{"formula": "C₄MgNa₂", "sg": "#115", "xc": "r2SCAN", "cell volume (7 atoms) [Å³]": 145.3}
{"formula": "gallium monosulfide", "sg": "#186", "xc": "LDA", "cell volume [Å³]": 329.7, "number of atoms in the cell": 16, "volume per atom [Å³]": 20.61}